crystal; space group; case; functional; remark; maximum zone-center phonon frequency (no LO-TO splitting) [cm-1]
C10H10Br4; P21/c; -; r2SCAN+D3(BJ); without LO-TO splitting; 3193
beta-tungsten monoboride; Cmcm; -; DFT-PBEsol; without LO-TO splitting; 672
Ba-Cu-Ga compound BaCuGa; P-6m2; on the lattice of BaPdGa; HISS; without LO-TO splitting; 151
luzonite-type In0.75Ga0.25As; P-43m; -; DFT-r2SCAN; without LO-TO splitting; 229
Pd-Ni-Au-In compound PdNiAuIn; Pmmm; -3% biaxial strain in the (001) plane, other dimensions held; DFT-r2SCAN; without LO-TO splitting; 231
Ba3BPS7; Pnma; -; r2SCAN+rVV10; without LO-TO splitting; 870
tin(IV) sulfide; -; freestanding sheet, +2.4% biaxial strain in its plane; PET-OMAD-S (machine-learned potential); without LO-TO splitting; 334
Ru-Cu-Ga compound Ru4CuGa5; P4/mmm; -; PET-MAD-S 1.6 (machine-learned potential); without LO-TO splitting; 235
barium bismuth oxide (BaBi2O4); R-3m; -; r2SCAN+rVV10; without LO-TO splitting; 689
silicon monotelluride; Cmc21; -; r2SCAN+rVV10; without LO-TO splitting; 508
beta-MoGe2; I4/mmm; +1.6% uniaxial strain along [001]; DFT (LDA); without LO-TO splitting; 257
germanium(IV) sulfide; I-42d; +2.4% biaxial strain in the (110) plane, other dimensions held; DFT-HSE06; without LO-TO splitting; 401